Q: What does GGA-PBE give for Cd4SSeTe2 (Pm)?
A: The conventional cell volume (8 atoms) is 254.3 Å³.

Task: estimate the rigid-ion Morse (force field) result for SiO2 (P21/c) (remark: doubtful).
Answer: conventional cell volume 619.7 Å³, number of atoms in the cell 48 and volume per atom 12.91 Å³

Task: estimate the MACE-MPA-0 (machine-learned potential) result for rock salt GeSe.
Answer: conventional cell volume (Z = 4) 181.5 Å³ and volume per atom 22.69 Å³

Task: estimate the GGA-PBEsol result for hexagonal NiMnSi (P63/mmc, hexagonal).
Answer: conventional cell volume 66.69 Å³ and number of formula units Z 2

Q: What does PBE+D3 give for β-PbO (Pbcm, orthorhombic)?
A: The conventional cell volume is 162.8 Å³ and the number of atoms in the cell is 8.

Q: What does GGA-PBEsol give for orthorhombic Pd2AgIn4Sr (Immm, orthorhombic)?
A: The conventional cell volume is 348.6 Å³ and the number of atoms in the cell is 16.

Task: estimate the HSE result for monoclinic Ga2Rb2As2O (C2/m, monoclinic).
Answer: conventional cell volume (Z = 2) 346.7 Å³ and volume per atom 24.77 Å³

Task: estimate the GGA-PBEsol result for orthorhombic AlNi4La (Cmmm, orthorhombic).
Answer: conventional cell volume (12 atoms) 172.2 Å³